First-principles data

compound; space group; functional; result
Hf₂AuC; Cmcm, orthorhombic; DFT (r2SCAN); "single-crystal elastic constant C11 325 GPa; single-crystal elastic constant C12 97.4 GPa; single-crystal elastic constant C13 95.1 GPa; single-crystal elastic constant C22 308 GPa; single-crystal elastic constant C23 134 GPa; single-crystal elastic constant C33 347 GPa"
aluminium trifluoride; Cmmm, orthorhombic; DFT (r2SCAN); "single-crystal elastic constant C44 55.0 GPa; single-crystal elastic constant C55 29.9 GPa; single-crystal elastic constant C66 35.0 GPa"
C₅H₅CoN₅O₃; P1̄, triclinic; r²SCAN+rVV10; "single-crystal elastic constant C44 11.8 GPa; single-crystal elastic constant C55 9.9 GPa; single-crystal elastic constant C66 12.7 GPa; single-crystal elastic constant C14 -8.0 GPa; single-crystal elastic constant C15 -2.8 GPa; single-crystal elastic constant C16 4.9 GPa"
C₄H₇O₂N; P2₁, monoclinic; r²SCAN+rVV10; single-crystal elastic constant C46 -1.7 GPa
CuFeCr₄Se₈; F4̄3m, cubic; DFT (r2SCAN); "single-crystal elastic constant C11 118 GPa; single-crystal elastic constant C12 57.9 GPa; single-crystal elastic constant C44 39.5 GPa"
Sc₃TiO₆; P1̄, triclinic; r²SCAN+U; "single-crystal elastic constant C44 68.4 GPa; single-crystal elastic constant C55 75.1 GPa; single-crystal elastic constant C66 79.4 GPa; single-crystal elastic constant C14 -11.3 GPa; single-crystal elastic constant C15 -2.6 GPa; single-crystal elastic constant C16 9.4 GPa"
Ca2AlTiO5; Cc; r²SCAN+U; "single-crystal elastic constant C11 223 GPa; single-crystal elastic constant C12 89.5 GPa; single-crystal elastic constant C13 81.8 GPa; single-crystal elastic constant C22 226 GPa; single-crystal elastic constant C23 117 GPa; single-crystal elastic constant C33 180 GPa"
CaPtCuSi₂; I4̄m2, tetragonal; DFT (r2SCAN); "single-crystal elastic constant C11 194 GPa; single-crystal elastic constant C12 57.4 GPa; single-crystal elastic constant C13 91.0 GPa; single-crystal elastic constant C33 204 GPa; single-crystal elastic constant C44 64.0 GPa; single-crystal elastic constant C66 33.7 GPa"
C₁₂H₁₂F₁₂; P1̄, triclinic; r²SCAN+rVV10; "single-crystal elastic constant C11 20.1 GPa; single-crystal elastic constant C12 9.2 GPa; single-crystal elastic constant C13 10.6 GPa; single-crystal elastic constant C22 18.0 GPa; single-crystal elastic constant C23 10.9 GPa; single-crystal elastic constant C33 23.7 GPa"
Zr₃BS₂; C2/m, monoclinic; DFT (r2SCAN); "single-crystal elastic constant C11 237 GPa; single-crystal elastic constant C12 69.7 GPa; single-crystal elastic constant C13 90.0 GPa; single-crystal elastic constant C22 241 GPa; single-crystal elastic constant C23 86.1 GPa; single-crystal elastic constant C33 215 GPa"
Zr₄GeN₂S; P6̄m2, hexagonal; DFT (r2SCAN); "single-crystal elastic constant C11 240 GPa; single-crystal elastic constant C12 132 GPa; single-crystal elastic constant C13 135 GPa; single-crystal elastic constant C33 278 GPa; single-crystal elastic constant C44 126 GPa"
Sr₂Mg₂As₃; C2/m, monoclinic; r²SCAN+rVV10; "single-crystal elastic constant C11 103 GPa; single-crystal elastic constant C12 23.5 GPa; single-crystal elastic constant C13 22.5 GPa; single-crystal elastic constant C22 103 GPa; single-crystal elastic constant C23 31.4 GPa; single-crystal elastic constant C33 95.8 GPa"
SrAg₅Al₂; Immm, orthorhombic; DFT (r2SCAN); "single-crystal elastic constant C44 12.5 GPa; single-crystal elastic constant C55 34.9 GPa; single-crystal elastic constant C66 23.5 GPa"
Zn2(SeO3)F2; Pnma; DFT (r2SCAN); "single-crystal elastic constant C11 130 GPa; single-crystal elastic constant C12 53.3 GPa; single-crystal elastic constant C13 53.5 GPa; single-crystal elastic constant C22 171 GPa; single-crystal elastic constant C23 57.3 GPa; single-crystal elastic constant C33 114 GPa"
ordered W₀.₂₅Mo₀.₇₅; Cmcm, orthorhombic; DFT (r2SCAN); "single-crystal elastic constant C11 511 GPa; single-crystal elastic constant C12 173 GPa; single-crystal elastic constant C13 172 GPa; single-crystal elastic constant C22 460 GPa; single-crystal elastic constant C23 223 GPa; single-crystal elastic constant C33 457 GPa"
B₂S₂O₉; C2, monoclinic; r²SCAN+rVV10; "single-crystal elastic constant C44 36.8 GPa; single-crystal elastic constant C55 37.7 GPa; single-crystal elastic constant C66 67.5 GPa; single-crystal elastic constant C15 7.7 GPa; single-crystal elastic constant C25 -27.7 GPa; single-crystal elastic constant C35 -1.6 GPa"
CaLaGa₃OS₆; P2₁, monoclinic; DFT (r2SCAN); "single-crystal elastic constant C11 110 GPa; single-crystal elastic constant C12 33.0 GPa; single-crystal elastic constant C13 32.3 GPa; single-crystal elastic constant C22 109 GPa; single-crystal elastic constant C23 48.0 GPa; single-crystal elastic constant C33 107 GPa"
Zn₂NiTa₂O₈; C2/c, monoclinic; r²SCAN+U; "single-crystal elastic constant C11 212 GPa; single-crystal elastic constant C12 121 GPa; single-crystal elastic constant C13 83.0 GPa; single-crystal elastic constant C22 287 GPa; single-crystal elastic constant C23 128 GPa; single-crystal elastic constant C33 271 GPa"
C₁₄H₁₉N₃; P2₁, monoclinic; r²SCAN+rVV10; "single-crystal elastic constant C44 2.4 GPa; single-crystal elastic constant C55 3.2 GPa; single-crystal elastic constant C66 4.2 GPa; single-crystal elastic constant C15 0.4 GPa; single-crystal elastic constant C25 1.0 GPa; single-crystal elastic constant C35 1.1 GPa"
La₂Ni₄As₃P; P4̄m2, tetragonal; DFT (r2SCAN); "single-crystal elastic constant C11 203 GPa; single-crystal elastic constant C12 86.7 GPa; single-crystal elastic constant C13 88.0 GPa; single-crystal elastic constant C33 203 GPa; single-crystal elastic constant C44 72.6 GPa; single-crystal elastic constant C66 49.9 GPa"
Y₆RhP₂Se₃; C2/m, monoclinic; DFT (r2SCAN); "single-crystal elastic constant C11 156 GPa; single-crystal elastic constant C12 37.2 GPa; single-crystal elastic constant C13 45.9 GPa; single-crystal elastic constant C22 145 GPa; single-crystal elastic constant C23 65.3 GPa; single-crystal elastic constant C33 133 GPa"
ScFe₆Si₆; P6/mmm, hexagonal; DFT (r2SCAN); "single-crystal elastic constant C11 298 GPa; single-crystal elastic constant C12 85.3 GPa; single-crystal elastic constant C13 62.0 GPa; single-crystal elastic constant C33 427 GPa; single-crystal elastic constant C44 97.8 GPa"
Ca₂MnSbO₆; P1̄, triclinic; r²SCAN+U; "single-crystal elastic constant C11 250 GPa; single-crystal elastic constant C12 103 GPa; single-crystal elastic constant C13 99.5 GPa; single-crystal elastic constant C22 260 GPa; single-crystal elastic constant C23 101 GPa; single-crystal elastic constant C33 301 GPa"
CuTi3V2(PO4)6; P1; r²SCAN+U; "single-crystal elastic constant C45 8.4 GPa; single-crystal elastic constant C46 -9.1 GPa; single-crystal elastic constant C56 1.4 GPa"